DFT results

GGA-PBE predicts that LaSn [P4/mmm] has a total spin moment of 0.33 μB per formula unit.
vdW-DF-cx predicts that Hf3Se2 [P6_3/mmc] has a magnetic moment per formula unit of 0.00 μB.
r²SCAN+rVV10 gives CsGaSnTe4 [P4/nbm] a net moment per formula unit of 0.00 μB.
r²SCAN+U gives FrMn4O8 [C2/m] a total spin moment per formula unit of 1.00 μB.
r²SCAN+rVV10 predicts that CdSe4SiTl2 [I-42m] has a net moment per formula unit of 0.00 μB.
LDA predicts that C4CrHfNb2 [R3m] (remark: another spin order may be lower) has a magnetic moment of 1.62 μB per formula unit.
r²SCAN gives W4CoOs [I422] a magnetic moment of 0.00 μB per formula unit.
LAK gives AlCo2Ti [P4/mmm] (remark: doubtful; another spin order may be lower) a total spin moment per formula unit of 1.00 μB.
r²SCAN predicts that As6Mn2Ni4Sr3 [I4/mmm] has a magnetic moment per formula unit of 0.00 μB.
GGA-PBE gives BaAlGeH [P3m1] a total spin moment per formula unit of 0.00 μB.
LDA gives BaO6Ru2Sr [Imm2] (remark: another spin order may be lower) a net moment per formula unit of 2.97 μB.
r²SCANh predicts that Mg3MoO6 [R3] has a total magnetic moment of 0.00 μB/formula unit.
optB86b-vdW gives Cr2GaC [P63/mmc] (remark: in its own antiferromagnetic order) a magnetic moment of 0.00 μB/formula unit.
r²SCAN predicts that Ga2W [I4/mmm] has a magnetic moment of 0.00 μB/formula unit.
HSE predicts that AgAl3Fe2 [P4/mmm] (remark: other calculations of this phase find no net moment) has a magnetic moment of 1.14 μB/formula unit.
r²SCAN predicts that Au2Co2Ti4Zn [I4/mmm] has a net moment of 0.00 μB per formula unit.
r²SCAN predicts that MoWMn2Co4P4 [Pm] (remark: another spin order may be lower) has a net magnetic moment of 9.17 μB per formula unit.
r²SCAN-L gives CoGeIrMn [F-43m] a magnetic moment of 5.00 μB/formula unit.
r²SCAN+D4 predicts that Se4Ti3 [P6_3/m] (remark: the magnetic order is undecided) has a total magnetic moment per formula unit of 0.01 μB.
r²SCAN gives Ge4Y5 [Cmce] a net moment of 0.00 μB per formula unit.
r²SCAN+rVV10 gives Be6CsP15Si9 [C2/m] a magnetic moment per formula unit of 0.00 μB.
r²SCAN+rVV10 predicts that Ga2La2Te [R-3m] has a magnetic moment of 0.00 μB/formula unit.
r²SCAN predicts that PbSb2O6-type O6Sb2Sr has a net magnetic moment of 0.00 μB/formula unit.
rev-vdW-DF2 gives FeNbSe4 [P2/m] (remark: another spin order may be lower) a net magnetic moment of 0.77 μB/formula unit.
optB88-vdW gives CoLa [P6_3/mmc] (remark: doubtful) a net magnetic moment per formula unit of 0.46 μB.
r²SCAN gives Co2Ni3Ru3 [P-4m2] (remark: another spin order may be lower) a net moment of 7.05 μB per formula unit.
r²SCAN gives V3Fe5Zn2 [I4/mmm] a net moment per formula unit of 0.00 μB.
r²SCAN+U+rVV10 gives TiCl2 [Cmcm] (remark: the magnetic order is undecided) a net magnetic moment of 0.00 μB per formula unit.
r²SCAN gives FIr2O3 [R-3m] (remark: the magnetic order is undecided) a total spin moment per formula unit of 0.42 μB.
r²SCAN gives Mn3Pd [P6_3/mmc] a total spin moment per formula unit of 3.67 μB.
rMS-RPBEl predicts that CrHfPt6 [P4/mmm] (remark: another spin order may be lower) has a magnetic moment of 3.11 μB/formula unit.
r²SCAN+rVV10 predicts that InSSb [C2/m] has a total spin moment of 0.00 μB per formula unit.